Simulation summary

Crystal  Symmetry  Functional  Result
TiCs2Br4Cl2  C2/m  r²SCAN+rVV10  energy above the convex hull 23 meV/atom; cohesive energy per atom 3.57 eV atom⁻¹; density ρ 4.12 g/cm3
Na(110) on N-ended TaN(11−21) (ε-TaN structure)  -  r²SCAN+rVV10  work of separation (WoS) 1.36 J/m^2; work of adhesion (lesser of the work of separation and twice the metal surface energy) 0.53 J/m^2; Young's contact angle 0 deg; interfacial distance 1.13 Å
W2AcTlO8  C2/c  r²SCAN  calculated band gap 4.07 eV
Nb4TiZr3O12N4  P1  HSE06  calculated band gap 2.90 eV